Calculated properties

* SrBiCuS3 (Cmcm): DFT (PBE) volume of the unit cell (Z = 4) 552.3 Å³
* Mg4Te3Se (Cm): PET-OMAD-S (machine-learned potential) volume of the unit cell (16 atoms) 502.2 Å³, volume per atom 31.39 Å³
* InGaTe3 (P63/mmc): DFT (r2SCAN) volume of the unit cell 322.5 Å³, number of atoms in the cell 10
* TlNaCl2 (R-3m): DFT (PBE) volume of the unit cell (hexagonal axes, Z = 3) 342.9 Å³